Simulation summary

Al₃CuRu (space group I4mm) / MACE-MPA-0 (machine-learned potential) / conventional cell volume 135.9 Å³ / number of atoms in the cell 10
SnMn₂YSi (space group Cmcm) / DFT-r2SCAN (remark: doubtful: the cells may be in different spin or electronic states, so their differences needn't come from the stated change) / volume of the conventional unit cell 394.7 Å³ / number of formula units Z 4 / volume per atom 19.74 Å³